Formula	Space group	Method	Result
Ba3Si2As4	C2/c	Boltzmann equation in r2SCAN	fraction of the phonon thermal conductivity carried by interband tunneling at 300 K (r2SCAN BTE) 13.00 %; max-to-min anisotropy ratio of the phonon thermal conductivity at 300 K from r²SCAN BTE calculations 1.46; minimum over directions of the lattice thermal conductivity κl at 300 K from r2SCAN Boltzmann transport 0.97 W/(m·K); mean phonon Γ/ω at 300 K (r2SCAN BTE) 2.10 %; mean phonon thermal conductivity at 300 K calculated with the r2SCAN functional 1.1 W/(m·K)
PdSO3	P2_1/m	Boltzmann equation in r2SCAN+rVV10	fraction of the phonon thermal conductivity carried by interband tunneling at 300 K (r2SCAN BTE) 4.24 %; κL,max/κL,min (r2SCAN+vdW, 300 K) 8.42; minimum over directions of the lattice thermal conductivity κl at 300 K from r2SCAN Boltzmann transport 1.26 W/(m·K); mean relative phonon linewidth at 300 K (dispersion-corrected r2SCAN) 2.6 %; isotropic average of the lattice thermal conductivity tensor at 300 K (Boltzmann transport, r2SCAN meta-GGA) 6.05 W/(m·K)
HfZr3O8	I-42m	Boltzmann equation in r2SCAN	fraction of the phonon thermal conductivity carried by interband tunneling at 300 K (r2SCAN BTE) 23.01 %; maximum-to-minimum directional phonon thermal conductivity ratio at 300 K from the r²SCAN functional 1.2; minimum over directions of the r2SCAN lattice thermal conductivity (LTC) at 300 K 3.03 W/(m·K); r2SCAN average phonon linewidth-to-frequency ratio at 300 K 6.1 %; isotropic average of the lattice thermal conductivity tensor at 300 K (Boltzmann transport, r2SCAN meta-GGA) 3.54 W/(m·K)
CuGa3P2Se2	P-4m2	Boltzmann equation in r2SCAN	fraction of the phonon thermal conductivity carried by interband tunneling at 300 K (r2SCAN BTE) 1.00 %; max-to-min anisotropy ratio of the phonon thermal conductivity at 300 K from r²SCAN BTE calculations 1.81; minimum over directions of the lattice thermal conductivity κl at 300 K from r2SCAN Boltzmann transport 6.92 W/(m·K); mean phonon Γ/ω at 300 K (r2SCAN BTE) 1.30 %; isotropic average of the lattice thermal conductivity tensor at 300 K (Boltzmann transport, r2SCAN meta-GGA) 10.65 W/(m·K)
wurtzite-stannite Cu2MgSiS4	-	Boltzmann equation in r2SCAN	fraction of the phonon thermal conductivity carried by interband tunneling at 300 K (r2SCAN BTE) 3.72 %; max-to-min anisotropy ratio of the phonon thermal conductivity at 300 K from r²SCAN BTE calculations 1.28; minimum over directions of the lattice thermal conductivity κl at 300 K from r2SCAN Boltzmann transport 4.15 W/(m·K); mean phonon Γ/ω at 300 K (r2SCAN BTE) 2.71 %; mean phonon thermal conductivity at 300 K calculated with the r2SCAN functional 4.8 W/(m·K)
sulfospurrite (Ca5Si2O8(SO4))	-	Boltzmann equation in r2SCAN	fraction of the phonon thermal conductivity carried by interband tunneling at 300 K (r2SCAN BTE) 56.00 %; r2SCAN average phonon linewidth-to-frequency ratio at 300 K 4.7 %
Ag2CdGeTe4	I-4	Boltzmann equation in r2SCAN+rVV10	fraction of the phonon thermal conductivity carried by interband tunneling at 300 K (r2SCAN BTE) 11.76 %; max-to-min anisotropy ratio of the phonon thermal conductivity at 300 K from r²SCAN BTE calculations 1.07; minimum over directions of the lattice thermal conductivity κl at 300 K from r2SCAN Boltzmann transport 0.80 W/(m·K); mean phonon Γ/ω at 300 K (r2SCAN BTE) 5.38 %; direction-averaged lattice thermal conductivity κL at 300 K from dispersion-corrected r2SCAN 0.835 W/(m·K)
CrWO4	P-1	Boltzmann equation in r2SCAN	fraction of the phonon thermal conductivity carried by interband tunneling at 300 K (r2SCAN BTE) 0.87 %; mean phonon Γ/ω at 300 K (r2SCAN BTE) 0.79 %
Bi10Se3	R-3m	Boltzmann equation in r2SCAN+rVV10	fraction of the phonon thermal conductivity carried by interband tunneling at 300 K (r2SCAN BTE) 12.14 %; mean phonon Γ/ω at 300 K (r2SCAN BTE) 2.81 %
Y6IrO12	R-3	Boltzmann equation in r2SCAN	fraction of the phonon thermal conductivity carried by interband tunneling at 300 K (r2SCAN BTE) 8.14 %; mean phonon Γ/ω at 300 K (r2SCAN BTE) 2.05 %
Cd3ZnS4	I-42m	Boltzmann equation in r2SCAN	fraction of the phonon thermal conductivity carried by interband tunneling at 300 K (r2SCAN BTE) 0.97 %; max-to-min anisotropy ratio of the phonon thermal conductivity at 300 K from r²SCAN BTE calculations 1.10; minimum over directions of the lattice thermal conductivity κl at 300 K from r2SCAN Boltzmann transport 9.04 W/(m·K); mean phonon Γ/ω at 300 K (r2SCAN BTE) 0.85 %; mean phonon thermal conductivity at 300 K calculated with the r2SCAN functional 9.61 W/(m·K)
Cu3TaTeSe2S	Cm	Boltzmann equation in r2SCAN+rVV10	fraction of the phonon thermal conductivity carried by interband tunneling at 300 K (r2SCAN BTE) 1.04 %; max-to-min anisotropy ratio of the phonon thermal conductivity at 300 K from r²SCAN BTE calculations 1.13; minimum over directions of the lattice thermal conductivity κl at 300 K from r2SCAN Boltzmann transport 4.77 W/(m·K); mean phonon Γ/ω at 300 K (r2SCAN BTE) 1.77 %; direction-averaged lattice thermal conductivity κL at 300 K from dispersion-corrected r2SCAN 5.11 W/(m·K)